First-principles data

Compound & Symmetry & Method & Result \\
\hline
Fr$_2$NpO$_2$Br$_4$ & P2$_1$/c & r2SCAN+U & mean Bader atomic volume of francium 44.3 Å³; mean Bader atomic volume of neptunium 16.7 Å³; mean Bader atomic volume of oxygen 18.3 Å³; mean Bader atomic volume of bromine 42.7 Å³ \\
Ag$_2$SbBr$_6$ & Pnnm & r2SCAN+rVV10 & mean Bader atomic volume of silver 18.9 Å³; mean Bader atomic volume of antimony 19.0 Å³; mean Bader atomic volume of bromine 33.5 Å³ \\